At the r2SCAN+U+rVV10 level, CsTl2CuCl5 (cesium thallium copper chloride) in I422 shows a conventional cell volume of 1029 Å³ and a number of formula units Z of 4.
At the r2SCAN+rVV10 level, Ba2YScS5 (barium yttrium scandium sulfide) in Cmc21 shows a unit cell volume of 936.0 Å³ and a number of formula units Z of 4.
At the DFT (r2SCAN) level, Cd2Mg4S5Se in R3m shows a unit cell volume (hexagonal axes) of 869.1 Å³ and a number of atoms in the cell of 36.
According to r2SCAN+rVV10, AgIn5Te4Se4 in P-42m has a cell volume V (Z = 1) of 443.0 Å³.